1. rhombohedral Ge5Si8C [R3m, #160]: GFN1-xTB (tight binding) volume of the unit cell (hexagonal axes) 886.7 Å³, number of atoms in the cell 42, volume per atom 21.11 Å³
2. orthorhombic CsOH [Pnma, #62]: r²SCAN cell volume 222.6 Å³, number of atoms in the cell 12
3. FeSi-type CoSi: GFN1-xTB (tight binding) unit cell volume (8 atoms) 91.88 Å³
4. tetragonal Ca2CdSnN [P4/mmm, #123]: PBEsol cell volume V 105.0 Å³, number of formula units Z 1
5. MgZn5S2Se3Te [Pm]: r²SCAN unit cell volume (12 atoms) 277.3 Å³
6. tetragonal Au2ZnSnTe4 [I-42m, #121]: PET-OMat-S (machine-learned potential) conventional cell volume 522.5 Å³, number of formula units Z 2
7. orthorhombic Y3Li4Ge4 [Immm, #71]: r²SCAN unit cell volume 411.9 Å³, number of atoms in the cell 22
8. tetragonal V3Ge [P4/mmm, #123]: PET-OMAD-S (machine-learned potential) volume of the unit cell 52.13 Å³, number of formula units Z 1
9. rhombohedral CdSnP2 [R3m, #160]: PBE cell volume (hexagonal axes) 323.1 Å³, number of atoms in the cell 12
10. cubic YbAs [Fm-3m, #225]: vdW-DF-cx conventional cell volume (Z = 4) 186.8 Å³, volume per atom 23.35 Å³
11. Ta3Os [Pm-3n]: PET-OMat-S (machine-learned potential) volume of the unit cell 138.5 Å³, number of formula units Z 2
12. GaMoSbSe5 [P-1]: r2SCAN+rVV10 unit cell volume 1572 Å³, number of formula units Z 8
13. cubic ZrSb [P2_13, #198]: r²SCAN unit cell volume 182.7 Å³, number of atoms in the cell 8
14. Cs2SiP2 [Ibam]: PBEsol unit-cell volume (20 atoms) 640.1 Å³
15. tetragonal NaAcO2 [I4_1/amd, #141]: r²SCAN unit cell volume (Z = 4) 292.3 Å³
16. GeSi4C [Imm2]: PET-OMat-S (machine-learned potential) unit-cell volume 207.5 Å³, number of atoms in the cell 12
17. cubic PtNiAl2 [Pm-3m, #221]: r²SCAN unit cell volume (Z = 4) 209.3 Å³
18. double perovskite Ba2MgTeO6: LDA unit-cell volume 516.1 Å³, number of formula units Z 4
19. tetragonal Ta4AlGe [I422, #97]: r²SCAN unit cell volume 202.1 Å³, number of formula units Z 2
20. orthorhombic Sb2OSe2 [Cmc2_1, #36]: vdW-DF2 unit-cell volume 544.4 Å³, number of atoms in the cell 20, volume per atom 27.22 Å³
21. orthorhombic MnFe2Al3 [Cmmm, #65]: WC cell volume 143.8 Å³, number of formula units Z 2
22. cubic Ga4As3N [P-43m, #215]: PET-OMat-S (machine-learned potential) cell volume V 161.9 Å³, number of atoms in the cell 8
23. BaSrGa [F-43m]: MS-B86bl volume of the unit cell (Z = 4) 519.0 Å³, volume per atom 43.25 Å³
24. orthorhombic Al3GaP4 [Amm2, #38]: PBEsol+D3(BJ) unit-cell volume (16 atoms) 337.1 Å³